First-principles data

| Formula | Symmetry | Method | p-type doping limit relative to the valence band maximum [eV] | n-type dopability limit below the conduction-band minimum (CBM) [eV] |
|---|---|---|---|---|
| Cd2SnGeP4 | I-4 | the study of doping limits (r2SCAN+rVV10, against HSE06's band edges) | 0.15 | -0.05 |
| Cs8Mg32Sb3As21 | P4/mmm, No. 123 | the study of doping limits (r2SCAN, against HSE06's band edges) | 0.07 | -0.57 |
| K3InAs2 | Ibam, No. 72 | the study of doping limits (r2SCAN+rVV10, against HSE06's band edges) | 0.18 | -0.56 |
| ZnAl2GeN4 | Pmn2_1, No. 31 | the study of doping limits (r2SCAN, against HSE06's band edges) | 2.08 | 1.404 |